Crystal, Symmetry, Case, Functional, Remark, Result
OP₆Sr₁₂, "R3̄, No. 148", -, r²SCAN+rVV10, -, Vzz at the P nucleus -1.79 ×10²¹ V/m²; phosphorus electric field gradient (EFG) asymmetry parameter 0.90; Vzz at the O nucleus -1.09 ×10²¹ V/m²; oxygen electric field gradient (EFG) asymmetry parameter 0.00; magnitude of e²qQ/h at the O site 0.673 MHz; highest pure quadrupole resonance frequency of oxygen 0.202 MHz
MnO₃Pm, "Pnma, No. 62", -, r²SCAN+U, -, Pm 5d electron count per atom (filled states) 1.2; VBM-referenced center of mass of the occupied Pm 5d partial DOS -4.22 eV; Mn 3d electron count per atom (filled states) 4.9; VBM-referenced center of mass of the occupied Mn 3d partial DOS -4.22 eV; O 2p electron count per atom (filled states) 5.0; VBM-referenced center of mass of the occupied O 2p partial DOS -3.72 eV
amorphous Ba2P2O7 on 4H-SiC, -, -, r²SCAN with hybrid band edges, a learned potential made the glass; this method failed a lab check: barrier for electrons, ΔEc (Ba₂P₂O₇ relative to 4H-SiC) 2.564 eV
RhSbY₂, "Amm2, No. 38", -, r²SCAN, -, enthalpy of formation -1.0 eV atom⁻¹
FeSi-type AlPt(1 1 0) slab, -, "Al-terminated, with AlPt beneath", r²SCAN, -, tensile surface stress τ averaged over in-plane directions 2.1 N/m
AuCd₂LaPt, "I4mm, No. 107", -, r²SCAN, -, enthalpy of formation -0.7 eV atom⁻¹
YInS3, Pnma, -, GGA-PBEsol, -, "lowest optical phonon frequency at Γ (imaginary shown as negative) -52.66 cm⁻¹; relative permittivity εr (electronic contribution, averaged over directions) 8.598; long-wavelength refractive index n∞ averaged over polarisation directions 2.932"
a-TiO₂, -, Sc substituting for Ti, HSE, this method failed its lab check; a learned potential made the glass; the carrier often lies away from the defect, SD of the (0/-1) level above EV over sites 0.19 eV